tetragonal Sr4YSe5 in I4/m, substitutional Te impurity at the Se site (next to 4 Sr and 2 Y), 1 out of 15 | MS-PBEl | D(E) averaged from about 0.4 eV below to about 0.4 eV above E_F: 0.268 states/eV per atom
Ti6IrBi in Pm-3 | PBEsol | VRH Poisson's ratio: 0.341 | v_L (polycrystal): 4.980 km s⁻¹ | aggregate shear-wave velocity V_S: 2.446 km s⁻¹ | θ_D^el: 321.4 K
trigonal Cm2PoS2 in P-3m1 | r²SCAN+rVV10 | calculated energy gap including spin-orbit interaction: 1.24 eV
monoclinic SrPt4P6 in C2/c | r²SCAN with spin–orbit coupling (remark: The undoped crystal's own electrons and holes change the coefficient by 10 μV/K or more up to 10¹⁸ per cm³ at 600 K and up to 10¹⁹ at 900 K, and the second set's often at heavier doping and lower temperature too. Those values, of which some even have their sign reversed, hang on the gap, and on giving electrons and holes the same relaxation time. r2SCAN usually makes a gap too narrow. HSE06 gives these bands a gap of 0.84 eV) | intrinsic electron or hole concentration at 300 K: 3.5e+14 per cm³ | intrinsic electron or hole concentration at 600 K: 2.9e+17 per cm³ | intrinsic electron or hole concentration at 900 K: 3.8e+18 per cm³
zincblende GaAs in F-43m, interstitial Mg atom | DD-RSH-CAM | ε(2+/+) − E_v: 1.51 eV | E_c − ε(2+/+): 0.02 eV | E_c − ε(+/0): 0.00 eV
rhombohedral ZnAlSbS in R3m, constrained to the CdAlSbS lattice | SCAN (remark: doubtful: the gap is so narrow that the bands may be crossed or inverted) | calculated minimum direct energy gap: 0.094 eV
orthorhombic Ca2Ni2Zn in Immm | r2SCAN | CIE L*: 77 | redness (a*): 2 | yellowness (b*): -2 | CIE 1976 a,b chroma: 3
monoclinic C10H11N3O3 in Cc | r²SCAN+rVV10 | convex hull distance ΔE_hull: 288 meV atom⁻¹ | cohesive energy of the solid: 4.84 eV per atom | crystal density: 1.54 g/cm^3
triclinic C10H9N3 in P-1 | HSE06 | calculated direct band gap: 3.52 eV | calculated energy gap including spin-orbit interaction: 3.45 eV
rhombohedral Y2Te3 in R-3m, Te monovacancy, 6c (0, 0, 0.22) | r²SCAN+rVV10 with HSE06 band edges (remark: further charges may be stable) | zero-phonon line energy E_ZPL for capture of an electron by the defect with charge +2: 0.83 eV | Franck–Condon relaxation energy on electron trapping by the +2 charge state: 0.38 eV | avg. phonon energy (e⁻ capture at q = +2): 13 meV | HR factor S, lower limit (e⁻ capture, charge state +2): 29.1 | classical barrier height E_b for radiationless electron capture at defect charge +2: 0.14 eV | free-to-bound emission peak (radiative electron capture, initial q = +2): 0.45 eV
Cs4TaSb3N8 in P-4 | LAK | calculated minimum direct energy gap: 2.285 eV
tetragonal Yb(NH2)2 in I41/amd | HSE06 | calculated direct band gap: 0.58 eV
triclinic La4Cu6MnS10 in P-1, temperature: 300 K | r2SCAN | phonon frequency at 50% of cumulative κ_lat (grain size 100 nm): 38 cm-1 | phonon frequency at 90% of cumulative κ_lat (grain size 100 nm): 114 cm-1
FrCm2Cl8 in Cmmm | r²SCAN+rVV10 | enthalpy of formation: -2.35 eV per atom
orthorhombic Cs2MnAlS4 in Fddd | r²SCAN+rVV10 shifted to the HSE06 gap | refractive index in the long-wavelength limit: 2.08 | high-frequency dielectric constant: 4.34 | n at 589 nm: 2.01 | birefringence in the long-wavelength limit: 0.233 | birefringence at a wavelength of 589 nm: 0.682 | absorption threshold for vertical transitions at α = 1 μm⁻¹: 1.33 eV
Hf5TaSiC3 in P3m1 | vdW-DF3-opt1 | D(E) averaged from about 0.2 eV below to about 0.2 eV above E_F: 0.477 states/eV per atom
monoclinic Sr5GeP2 in C2 | r2SCAN | volume: 32.4 Å³/atom
orthorhombic CdZnS2 in Pmc21 | GW (G0W0 from r²SCAN) | calculated band gap: 2.88 eV
NaNi(SO4)F in C2/c | r²SCAN+U | convex hull distance ΔE_hull: 0.0 meV atom⁻¹ | crystal density: 3.60 g/cm^3
tetragonal Y5Rh15B4 in P4/mmm | r2SCAN | saturation magnetisation μ_0M_s: 0.031 T | spin polarization P at the Fermi energy: 0.0 %
tetragonal CaYAuIn in P4mm | r2SCAN | interband imaginary permittivity ε″ at 3 eV: 10 | interband imaginary permittivity ε″ at 5 eV: 4.5
h-BN in P63/mmc, substitutional Be impurity at the B site | r²SCAN+rVV10 with HSE06 band edges (remark: further charges may be stable) | ε(0/−) − E_v: 1.25 eV | E_c − ε(0/−): 4.27 eV [experimental value: BN (cubic, F-43m): defect level above the valence band = 0.23 eV (single crystal, for Be, 298 to 873 K, acceptor, activation energy from resistance slope, resistance vs temperature); BN (zinc blende, F-43m): defect level above the valence band = 0.3 eV (for Be, acceptor, activation energy, electrical measurements)]
triclinic MgVO(PO4) in P-1 | HSE06 | calculated band gap: 2.41 eV
Pt(100)/1L-PdS2 junction | r²SCAN+rVV10 | unrelaxed separation energy per unit area: 1.889 J/m2 | vertical separation d_z at the interface: 2.228 angstrom | contact work function: 5.842 eV | E_vac(with sheet) − E_vac(without sheet): -1.076 eV